First-principles data

Calculations on Ru-site Ag (Ag_Ru) (site 1 of 2) in Ru3Rh2CoAl6 (No. 12) (1 out of 6) with PBEsol yield a density of states within about 0.4 eV of the Fermi energy of 0.268 states/eV per atom.

Calculations on CuMg4O5 (010) (No. 12) (outermost layer CuMg4O5, subsurface CuMg4O5, from the bulk band edges) with r2SCAN yield a surface EA of 2.98 eV.

Calculations on Fe2TiGa (No. 225) (double counting: fixed, bands: pbesol, kelvin: 600) with PBEsol+DMFT at 600 K with a fixed double counting yield a share of the density of states projected onto magnetic ions at the poorer gap edge in dynamical mean-field theory (0 if there is no gap or a wide band sets it) of 0.00 % and a mean persistent Fe moment (DMFT) of 0.59 μB.

Calculations on a C–S defect pair (C_O–S_O) in monoclinic hafnium oxide with HSE06 (remark: a level of C_O–S_O may be missing) yield an E(+2/+1) - E_VBM of 2.64 eV, an E_CBM - E(+2/+1) of 3.05 eV, an E(+1/0) - E_VBM of 3.03 eV, an E_CBM - E(+1/0) of 2.65 eV, an E(0/−2) - E_VBM of 3.83 eV and an E_CBM - E(0/−2) of 1.86 eV.

Calculations on AgPd2F5 (No. 12) with r2SCAN yield a heat of formation of -1.30 eV atom⁻¹.

With r²SCAN+rVV10, we obtain for Ge2NiCl6 (No. 147) an atomic volume of 24.2 Å3/atom.

With r2SCAN, we obtain for SrLa2Ni (No. 160) a density of 4.64 g cm⁻³.

With r2SCAN, we obtain for BaZnF4 (barium zinc fluoride) (No. 88) a me* (DOS) of 0.56 mₑ, a conduction-band effective DOS at 300 K of 1.1e+19 cm^-3, a spacing of the two lowest CBs of 2.31 eV, a hole eff. mass of 6.4 mₑ, a density of states effective mass of holes of 6.8 mₑ and an effective density of states for holes at T = 300 K of 4.4e+20 cm^-3.